Simulation summary

PET-OMat-S (machine-learned potential) run on BaMgN₄ (C2) finished: cell volume V = 190.0 Å³, number of formula units Z = 2
SevenNet-0 (machine-learned potential) run on CdHgZn₈Se₆Te₄ (C2) finished: cell volume V = 1087 Å³, number of formula units Z = 2
GGA-PBEsol run on Zn₄STe₃ (R3m) finished: unit cell volume (hexagonal axes) = 617.0 Å³, number of atoms in the cell = 24
r²SCAN run on ReMn₆Ge (Fm3̄m) finished: volume of the unit cell (Z = 4) = 440.6 Å³
r²SCAN run on U3Ni3Bi4 (I-43d) finished: unit-cell volume (40 atoms) = 899.2 Å³
DFT-LDA run on Zr3TiBi2Sb2 (P3m1) finished: conventional cell volume = 189.3 Å³, number of formula units Z = 1, volume per atom = 23.66 Å³
vdW-DF3-opt1 run on YNiSi₂ (Amm2) finished: cell volume = 149.9 Å³, number of atoms in the cell = 8
GGA-PBE run on SnSb (F-43m) finished: unit cell volume = 330.3 Å³, number of formula units Z = 4